Computed values

YFeRuGe2 (I-4m2) was studied in r2SCAN, where its volume dependence of the magnetic moment, ∂ln m/∂ln V equals 0.65 and its bulk modulus of elasticity equals 134 GPa.
Within r2SCAN, CrNi5As (P4/mmm) is found to have a volume dependence of the magnetic moment, ∂ln m/∂ln V of 0.65 and a bulk modulus of elasticity of 184 GPa.
Within r2SCAN, CaPtSbO6 (P-31c) is found to have a volume dependence of the magnetic moment, ∂ln m/∂ln V of 0.03 and a bulk modulus of elasticity of 98.2 GPa.
PrCo2In (Pmma) was studied in r2SCAN (remark: 4f moments left out), where its volume dependence of the magnetic moment, ∂ln m/∂ln V equals 0.60 and its bulk modulus of elasticity equals 80.8 GPa.
Within r2SCAN, orthorhombic Sc-Zr-Au compound ScZr₂Au (Immm, No. 71) is found to have a volume dependence of the magnetic moment, ∂ln m/∂ln V of 7.29 and a bulk modulus of elasticity of 93.4 GPa.
rhombohedral CuTi₂S₄ (copper titanium sulfide) (R3̄m, No. 166) was studied in r2SCAN, where its volume dependence of the magnetic moment, ∂ln m/∂ln V equals 1.33 and its bulk modulus of elasticity equals 98.6 GPa.
Cr6GaSi (Pm-3) was studied in r2SCAN, where its volume dependence of the magnetic moment, ∂ln m/∂ln V equals 3.57 and its bulk modulus of elasticity equals 92.3 GPa.
Within r2SCAN, rhombohedral AgCu₃Cr₈Se₁₆ (silver copper chromium selenide) (R3m, No. 160) is found to have a volume dependence of the magnetic moment, ∂ln m/∂ln V of 0.58 and a bulk modulus of elasticity of 77.9 GPa.
V2Co4Ni3 (C2/m) was studied in r2SCAN, where its volume dependence of the magnetic moment, ∂ln m/∂ln V equals 1.79 and its bulk modulus of elasticity equals 198 GPa.
Within r2SCAN, Co2Ir (Cmcm) is found to have a volume dependence of the magnetic moment, ∂ln m/∂ln V of 1.03 and a bulk modulus of elasticity of 246 GPa.
tetragonal Sc-Al-Sn compound Sc₆AlSn (P4/mmm, No. 123) was studied in r2SCAN, where its volume dependence of the magnetic moment, ∂ln m/∂ln V equals 0.45 and its bulk modulus of elasticity equals 67.3 GPa.
cubic Ni-Rh compound NiRh₇ (Fm3̄m, No. 225) was studied in r2SCAN, where its volume dependence of the magnetic moment, ∂ln m/∂ln V equals 2.30 and its bulk modulus of elasticity equals 265 GPa.
tetragonal Mn-Pd compound Mn₂Pd₃ (I4/mmm, No. 139) was studied in r2SCAN, where its volume dependence of the magnetic moment, ∂ln m/∂ln V equals 0.39 and its bulk modulus of elasticity equals 146 GPa.
tetragonal Hf-Mn-Al compound Hf₂Mn₂Al (P4/mbm, No. 127) was studied in r2SCAN, where its volume dependence of the magnetic moment, ∂ln m/∂ln V equals 0.95 and its bulk modulus of elasticity equals 108 GPa.
Within r2SCAN, Y12Fe6Sn (Im-3) is found to have a volume dependence of the magnetic moment, ∂ln m/∂ln V of 0.84 and a bulk modulus of elasticity of 54.9 GPa.
Within r2SCAN, orthorhombic CuZnRuO₄ (copper zinc ruthenium oxide) (Imma, No. 74) is found to have a volume dependence of the magnetic moment, ∂ln m/∂ln V of 0.47 and a bulk modulus of elasticity of 168 GPa.
tetragonal Y₂FeAl₄Ge₂ (yttrium iron aluminum germanide) (I4/mmm, No. 139) was studied in r2SCAN, where its volume dependence of the magnetic moment, ∂ln m/∂ln V equals 2.74 and its bulk modulus of elasticity equals 91.4 GPa.
monoclinic Y-Cu-Al compound Y₈CuAl₂ (C2/m, No. 12) was studied in r2SCAN, where its volume dependence of the magnetic moment, ∂ln m/∂ln V equals 7.56 and its bulk modulus of elasticity equals 47.8 GPa.
Within r2SCAN, orthorhombic Y-Sc-Mg compound YScMg (Cmcm, No. 63) is found to have a volume dependence of the magnetic moment, ∂ln m/∂ln V of 0.11 and a bulk modulus of elasticity of 47.0 GPa.
Within r2SCAN, tetragonal Zr-V-Al compound ZrV₂Al₄ (I4/mmm, No. 139) is found to have a volume dependence of the magnetic moment, ∂ln m/∂ln V of 2.24 and a bulk modulus of elasticity of 121 GPa.
monoclinic Y₂IrGeSi (C2/m, No. 12) was studied in r2SCAN, where its volume dependence of the magnetic moment, ∂ln m/∂ln V equals -1.21 and its bulk modulus of elasticity equals 110 GPa.
Within r2SCAN, Ta2Mn3Co (R-3m) is found to have a volume dependence of the magnetic moment, ∂ln m/∂ln V of 1.71 and a bulk modulus of elasticity of 184 GPa.
Within r2SCAN+U, monoclinic Ca₂FePdO₆ (calcium iron palladium oxide) (P2₁/c, No. 14) is found to have a volume dependence of the magnetic moment, ∂ln m/∂ln V of 0.49.
trigonal NbCrGaC (niobium chromium gallium carbide) (P3̄m1, No. 164) was studied in r2SCAN, where its volume dependence of the magnetic moment, ∂ln m/∂ln V equals 1.19 and its bulk modulus of elasticity equals 156 GPa.